HSE06 gives Li8O(BO3)2 [P-1] a theoretical min. direct gap of 6.42 eV.
r2SCAN+U gives Na2LiFeF6 [P21/c] a theoretical min. direct gap of 3.90 eV.
PBE gives KLi2BN2 [I4/mmm] a theoretical min. direct gap of 3.71 eV.
HSE06 predicts that Sm(SeO3)F [P21/m] (remark: 4f levels left out) has a theoretical min. direct gap of 5.67 eV.
r2SCAN gives Lu2ZrH2O4 [I4/mmm] a theoretical min. direct gap of 2.77 eV.
HSE06 gives W4Si8N16Se3 [P1] a theoretical min. direct gap of 2.83 eV.
HSE06 predicts that TlCaHfF7 [Cmcm] has a theoretical min. direct gap of 6.87 eV, a crystallographic density D_x of 5.54 g/cc and an energy above the convex hull of competing phases of -10 meV atom⁻¹.
HSE06 predicts that Cs4GeI3Br3 [R3c] has a theoretical min. direct gap of 4.26 eV and a theoretical band gap with SOC of 4.10 eV.
HSE06 gives Sr3PbO4 [Pm-3m] a theoretical min. direct gap of 2.18 eV.
HSE06 predicts that NaLi5Sb2 [P-4m2] has a theoretical min. direct gap of 1.41 eV.
HSEsol predicts that Si2CS2 [I-4m2] has a theoretical min. direct gap of 1.93 eV and a crystallographic density D_x of 2.62 g/cc.
HSE06 predicts that Ca2ThSb2I2 [R-3m] has a theoretical min. direct gap of 1.50 eV.